1. amorphous 38.9Al₂O₃·54.2ZrO₂·6.9TiO₂: r²SCAN with HSE06's shift (remark: a learned potential made the glass) calculated optical band gap (Tauc) 4.62 eV, refractive index (633 nm) 1.938
2. CaZn₂As₂(0001) (P3̄m1)/InP(111)B (F4̄3m) interface: r²SCAN+rVV10 interfacial work of separation 1.23 J/m^2, shortest distance across the interface 2.29 Å, interfacial dipole energy -0.259 eV
3. SrCuAs (#194): r²SCAN electronic contribution to the dielectric constant 11.8, ε_ionic 6.52, RI 3.44, refractive index anisotropy (Δn) 0.744, sub-bandgap reflectance 0.302, electronic polarisability 12.5 Å³ per formula unit
4. Bi₂H₂ClI₃ (#156): rVV10 frequency of the lowest Γ-point optical mode (negative values denote imaginary frequencies) -139.3 cm⁻¹